Simulation summary

Formula, Symmetry, Method, Unit cell volume (18 atoms) [Å³]
BaGeO₆Te, P6̄c2, r2SCAN, 263.4